Calculated properties

## orthorhombic perovskite BaPbO3(110) on top of hexagonal AlN(10-10)
r2SCAN+rVV10 with HSE06 band edges results
band offset VBM(BaPbO3) − VBM(AlN): -0.144 eV
band offset CBM(BaPbO3) − CBM(AlN): -5.27 eV

## cubic Ge(110) on top of antiferroelectric PbZrO3(001)
r2SCAN+rVV10 with HSE06 band edges results
band offset VBM(Ge) − VBM(PbZrO3): 2.65 eV
band offset CBM(Ge) − CBM(PbZrO3): -0.21 eV

## cubic SiC2N4(111) on top of trigonal GaPO4(0001)
r2SCAN+rVV10 with HSE06 band edges results
band offset VBM(SiC2N4) − VBM(GaPO4): 1.88 eV
band offset CBM(SiC2N4) − CBM(GaPO4): 0.73 eV

## SiO2(001) (I-42d) on top of rhombohedral Ga2O3(10-11), lattice match 2
r2SCAN+rVV10 with HSE06 band edges results
band offset VBM(SiO2) − VBM(Ga2O3): -0.470 eV
band offset CBM(SiO2) − CBM(Ga2O3): 2.72 eV
measured: the interface of SiO2 with Ga2O3: valence band offset 1 eV (Ga2O3's edge is the higher, single crystal, SiO2 by PECVD, XPS Kraut method); the interface of SiO2 with Ga2O3 (β): conduction band offset 3.1 eV (SiO2's edge is the higher, (010) face, SiO2 by plasma CVD)

## Fm-3m NaCl(110) on R-3c Ga2O3(01-12)
r2SCAN+rVV10 with HSE06 band edges results
band offset VBM(NaCl) − VBM(Ga2O3): -0.428 eV
band offset CBM(NaCl) − CBM(Ga2O3): 1.62 eV

## R-3 ZnTiO3(0001) on P-3m1 ZrS2(0001)
r2SCAN+rVV10 with HSE06 band edges results
band offset VBM(ZnTiO3) − VBM(ZrS2): 0.41 eV
band offset CBM(ZnTiO3) − CBM(ZrS2): 3.50 eV

## chalcopyrite MgGeAs2(101) on top of chalcopyrite MgGeP2(101), lattice match 2
r2SCAN+rVV10 results
remark: this method missed its lab check
band offset VBM(MgGeAs2) − VBM(MgGeP2): 0.48 eV
band offset CBM(MgGeAs2) − CBM(MgGeP2): 0.02 eV

## tetragonal InGaAs2(112) [zincblende (110)] on top of cubic CuBr(110)
HSE06 results
remark: not checked against measurements
band offset VBM(InGaAs2) − VBM(CuBr): 0.52 eV
band offset CBM(InGaAs2) − CBM(CuBr): -1.07 eV

## chalcopyrite MgGeAs2(110) on top of cubic AlAs(110)
r2SCAN+rVV10 with dielectric-dependent hybrid r2SCAN band edges results
remark: not checked against measurements
band offset VBM(MgGeAs2) − VBM(AlAs): 0.29 eV
band offset CBM(MgGeAs2) − CBM(AlAs): -0.26 eV

## SnSe(100) (Pnma) on top of chalcopyrite CuAlTe2(110)
r2SCAN+rVV10 with HSE06 band edges results
band offset VBM(SnSe) − VBM(CuAlTe2): -0.14 eV
band offset CBM(SnSe) − CBM(CuAlTe2): -1.27 eV

## P4/nmm NdOBr(001) on F-43m InP(110)
r2SCAN+rVV10 with HSE06 band edges results
remark: 4f levels left out
band offset VBM(NdOBr) − VBM(InP): -2.38 eV
band offset CBM(NdOBr) − CBM(InP): 1.73 eV

## monoclinic NdSe2(100) on top of cubic BaSnO3(100)
r2SCAN+rVV10 with HSE06 band edges results
remark: 4f levels left out
band offset VBM(NdSe2) − VBM(BaSnO3): 2.86 eV
band offset CBM(NdSe2) − CBM(BaSnO3): 0.718 eV

## orthorhombic InPO4(001) on top of rhombohedral InF3(10-14)
r2SCAN+rVV10 with HSE06 band edges results
band offset VBM(InPO4) − VBM(InF3): 3.66 eV
band offset CBM(InPO4) − CBM(InF3): 1.75 eV

## cubic CdTe(110) on top of scheelite-type CaZnF4(101)
r2SCAN+rVV10 with HSE06 band edges results
band offset VBM(CdTe) − VBM(CaZnF4): 4.85 eV
band offset CBM(CdTe) − CBM(CaZnF4): -1.68 eV

## monoclinic HgCdO2(100) on top of stannite-type Cu2CdSnTe4(101)
r2SCAN+rVV10 with HSE06 band edges results
band offset VBM(HgCdO2) − VBM(Cu2CdSnTe4): -1.78 eV
band offset CBM(HgCdO2) − CBM(Cu2CdSnTe4): -0.44 eV

## hexagonal CdS(10-10) on top of stannite-type Ag2ZnSnS4(103)
r2SCAN+rVV10 with HSE06 band edges results
band offset VBM(CdS) − VBM(Ag2ZnSnS4): -0.720 eV
band offset CBM(CdS) − CBM(Ag2ZnSnS4): 0.146 eV

## Fm-3m PbTe(100) on I4/mmm SrO2(001)
r2SCAN+rVV10 with HSE06 band edges results
band offset VBM(PbTe) − VBM(SrO2): 1.65 eV
band offset CBM(PbTe) − CBM(SrO2): -2.67 eV

## Fddd RuAl2(111) on R-3m AgInO2(01-12)
r2SCAN+rVV10 with HSE06 band edges results
band offset VBM(RuAl2) − VBM(AgInO2): 1.91 eV
band offset CBM(RuAl2) − CBM(AgInO2): 0.89 eV

## trigonal Tm2O2S(01-11) on top of tetragonal BaMoO4(101)
r2SCAN+rVV10 with HSE06 band edges results
remark: 4f levels left out
band offset VBM(Tm2O2S) − VBM(BaMoO4): 2.97 eV
band offset CBM(Tm2O2S) − CBM(BaMoO4): 1.58 eV

## bixbyite Ho2O3(100) on top of kesterite-type Cu2ZnSnS4(100)
r2SCAN+rVV10 with HSE06 band edges results
remark: 4f levels left out
band offset VBM(Ho2O3) − VBM(Cu2ZnSnS4): -1.71 eV
band offset CBM(Ho2O3) − CBM(Cu2ZnSnS4): 2.50 eV

## cubic K2SiF6(111) on top of palmierite-type Sr3V2O8(0001)
r2SCAN+rVV10 with HSE06 band edges results
band offset VBM(K2SiF6) − VBM(Sr3V2O8): -3.75 eV
band offset CBM(K2SiF6) − CBM(Sr3V2O8): 1.22 eV

## R-3c Ga2O3(0001) on Fm-3m BaF2(111)
r2SCAN+rVV10 with HSE06 band edges results
band offset VBM(Ga2O3) − VBM(BaF2): 1.94 eV
band offset CBM(Ga2O3) − CBM(BaF2): -2.26 eV

## NaCl-type TmN(100) on top of tetragonal CaMoO4(001)
r2SCAN+rVV10 with HSE06 band edges results
remark: 4f levels left out
band offset VBM(TmN) − VBM(CaMoO4): 4.22 eV
band offset CBM(TmN) − CBM(CaMoO4): 0.34 eV

## orthorhombic Ba2ZnBi2(010) on top of cubic KHgF3(100)
r2SCAN+rVV10 with HSE06 band edges results
band offset VBM(Ba2ZnBi2) − VBM(KHgF3): 2.67 eV
band offset CBM(Ba2ZnBi2) − CBM(KHgF3): 0.54 eV